Simulation summary

[r2SCAN+D3(BJ)] C10H10Cl2HgN6O2 (space group P-1), at a pressure of 6 GPa: maximum first-shell bond length around hydrogen = 1.080 Å, ΔV/V = -18.06 %
[DFT (r2SCAN)] CuMgP2O7 (space group P2_1/c): ΔHf = -2.3 eV atom⁻¹